| crystal | symmetry | functional | calculated least direct gap [eV] |
|---|---|---|---|
| SnGe₄Si₂ | P1̄, triclinic | hybrid DFT (HSE06) | 1.02 |